DFT results

| Crystal | Space group | Method | Result |
|---|---|---|---|
| Na4ZnMnO6 | C2 | r2SCAN+U | unit cell volume (Z = 2) 259.4 Å³ |
| tetragonal AlIn2As3 | I4/mmm | MACE-MPA-0 (machine-learned potential) | unit-cell volume (12 atoms) 262.3 Å³ |
| vacancy-ordered double perovskite PtRb2Cl6 | Fm-3m | DFT-PBE | unit-cell volume (Z = 4) 1073 Å³; volume per atom 29.81 Å³ |
| rhombohedral Ga2In3P4Sb | R3m | GFN1-xTB (tight binding) | unit cell volume (hexagonal axes) 776.7 Å³; number of formula units Z 3 |
| triclinic Ta4O5S5 | P-1 | DFT-PBEsol | unit-cell volume 325.7 Å³; number of atoms in the cell 14; volume per atom 23.26 Å³ |
| La3YCu4S4Te4 | P1 | DFT-HSE06 | unit-cell volume (16 atoms) 370.7 Å³ |
| anatase TiO2 | - | DFT-PBEsol | volume of the unit cell 135.4 Å³; number of formula units Z 4 |
| tetragonal Ag5CsTe3 | P42/mnm | HSE06+D3 | cell volume V (Z = 4) 924.1 Å³ |